Computed values

LiMn(PO4)F (P-1) by r²SCAN+U → energy above hull (E_hull) 6 meV/atom, calculated density 3.39 g/cm3
rhombohedral SrAg2MnCl6 (R-3) by r²SCAN+U+rVV10 → energy above hull (E_hull) 50 meV/atom, calculated density 3.71 g/cm3
monoclinic TlBa2(OH)7 (C2/c) by r²SCAN → energy above hull (E_hull) 0.0 meV/atom, cohesion energy 4.04 eV atom⁻¹, calculated density 4.89 g/cm3, formation energy per atom including spin-orbit coupling -1.545 eV atom⁻¹
cubic Sr6PaO8 (Fm-3m) by r²SCAN → energy above hull (E_hull) 30 meV/atom, cohesion energy 5.80 eV atom⁻¹, calculated density 5.38 g/cm3, formation energy per atom including spin-orbit coupling -3.140 eV atom⁻¹
tetragonal C4H6HgN8 (I41/a) by r²SCAN+rVV10 → energy above hull (E_hull) 317 meV/atom, cohesion energy 4.29 eV atom⁻¹, calculated density 3.00 g/cm3, formation energy per atom including spin-orbit coupling 0.130 eV atom⁻¹
Cs2AgMoCl6 (R-3m) by r²SCAN+U+rVV10 → energy above hull (E_hull) 0.0 meV/atom, calculated density 4.02 g/cm3
monoclinic CuCr3(PO4)4 (Pm) by r²SCAN+U → energy above hull (E_hull) 41 meV/atom, calculated density 3.89 g/cm3
triclinic C7H11ClCuN2O (P-1) by r²SCAN+rVV10 → energy above hull (E_hull) 212 meV/atom, cohesion energy 4.45 eV atom⁻¹, calculated density 1.86 g/cm3
monoclinic C7H10F6O4 (C2/c) by r²SCAN+rVV10 → energy above hull (E_hull) 259 meV/atom, cohesion energy 4.38 eV atom⁻¹, calculated density 1.84 g/cm3
triclinic Cu2ZnSnSeS3 (P1) by r²SCAN → energy above hull (E_hull) 13 meV/atom, cohesion energy 3.53 eV atom⁻¹, calculated density 4.90 g/cm3, formation energy per atom including spin-orbit coupling -0.544 eV atom⁻¹
LaPtF7 (P21/c) by r²SCAN → energy above hull (E_hull) 0.0 meV/atom, cohesion energy 4.61 eV atom⁻¹, calculated density 5.46 g/cm3, formation energy per atom including spin-orbit coupling -2.877 eV atom⁻¹
NH4CdCl3 (Pnma) by r²SCAN+rVV10 → energy above hull (E_hull) 0.0 meV/atom, cohesion energy 3.11 eV atom⁻¹, calculated density 3.01 g/cm3 [lab value: density = 2.93 g/cm³ (orthorhombic, 298 K)]